Calculated properties

r2SCAN+rVV10 run on film of tetragonal CuAl2(211) on tetragonal TaP(103) finished: work of separation = 2.22 J m⁻², minimum distance across the interface d_min = 2.24 angstrom, junction contact potential = -0.70 eV
r2SCAN+rVV10 run on film of trigonal Ti2O(0001) on cubic Pd13Te3(111) finished: work of separation = 4.45 J m⁻², minimum distance across the interface d_min = 2.41 angstrom, junction contact potential = -0.06 eV